First-principles data

- MnPdAs (F-43m): DFT-r2SCAN total magnetic moment 4.2 μB per formula unit